When Sr$_{3}$AsN [Pnma] is calculated with r2SCAN and r2SCAN+rVV10, the max. polar LO freq. is 432 1/cm.
When BaMgCrF$_{7}$ [P2$_{1}$/c] is calculated with r2SCAN+U and HSE06, the max. polar LO freq. is 639 1/cm.
We ran r2SCAN meta-GGA on Nb$_{2}$P$_{4}$O$_{15}$ [P2$_{1}$] and found that its max. polar LO freq. is 1317 1/cm.
We ran r2SCAN meta-GGA on Ca2Ta2O7 [Cmc21] and found that its max. polar LO freq. is 883 1/cm.